Calculated properties

HSE12 gives MoNiRu2 (#123) a conventional cell volume (4 atoms) of 51.65 Å³. MS2 gives Sr2SSe (P4/mmm) a conventional cell volume of 116.7 Å³, a number of formula units Z of 1 and a volume per atom of 29.19 Å³.